First-principles data

1. NbCo3 in P63mc: PBEsol m_spin(Nb) 0.18 μB, m_spin(Co) 1.33 μB